Q: What does GGA-PBEsol give for Na2RbCs3As2 (P3m1)?
A: The formation enthalpy is -0.3 eV/atom.